| Formula | Space group | System | Functional | Result |
|---|---|---|---|---|
| barium platinum oxide (Ba3PtO4) | I4/mmm, tetragonal | - | r2SCAN | elastic constant C11 209 GPa; elastic constant C12 120 GPa; elastic constant C13 31.7 GPa; elastic constant C33 116 GPa; elastic constant C44 10.8 GPa; elastic constant C66 87.2 GPa |
| bismuth magnesium oxide (Bi2MgO4) | C2/m, monoclinic | Mg-on-Bi antisite | r²SCAN with HSE06 band edges | transition level ε(0/−1) measured from the VBM 0.75 eV; transition level ε(0/−1) measured down from the CBM 2.48 eV |
| AsHfMn2P | P4/mmm, tetragonal | - | r2SCAN | formation energy from the elements -0.40 eV/atom |
| intermetallic La3Os | Pnma, orthorhombic | - | r2SCAN | theoretical density 8.03 g/cc |